Compound & Space group & Theory & Frequency of the most unstable phonon mode from r²SCAN+U (negative, or 0 if all modes are stable) [cm^-1] & Upper limit of the r²SCAN+U phonon spectrum [cm^-1] \\
\hline
manganese(II) fluoride & Fm-3m & harmonic phonons (r2SCAN+U, with PBE+U's Born charges) & -65 & 435 \\